First-principles data

[r2SCAN] La2O2(CO3) (lanthanum dioxycarbonate) (space group Ama2, no. 40): magnetic moment = 0.00 μB per formula unit
[r2SCAN] Co2PtNi (space group Pmmm) (remark: another spin order may be lower): total magnetic moment = 4.99 μB/formula unit
[r2SCAN] Pt2Si3 (space group P63/mmc, no. 194): total magnetic moment = 0.00 μB per formula unit
[r²SCAN+rVV10] sulvanite-type copper vanadium selenide: total spin moment per formula unit = 0.00 μB
[r2SCAN] Ba8Ge2P (space group C2/m): magnetic moment = 1.93 μB per formula unit
[RPBE] Li4TaCo3O8 (space group R-3m, no. 166) (remark: another spin order may be lower): total magnetic moment = 10.00 μB per formula unit
[r2SCAN] Ba2MnO4 (space group Pnma, no. 62): magnetic moment = 0.00 μB/formula unit
[r2SCAN] MoWCo6 (space group P-6m2) (remark: other calculations of this phase find no net moment): total magnetization per formula unit = 3.59 μB
[r²SCAN+rVV10] Hg3O2Cl2 (space group P-1, no. 2): total magnetic moment = 0.00 μB/formula unit
[r2SCAN] BaAl2O4 (barium monoaluminate) (space group Imm2, no. 44): net moment per formula unit = 0.00 μB
[r2SCAN] Sr5Ru19P12 (space group P-62m) (remark: the magnetic order is undecided): total magnetic moment = 0.56 μB per formula unit
[r²SCAN+rVV10] Nb3Te4 (space group P63/m, no. 176): total magnetic moment = 0.00 μB per formula unit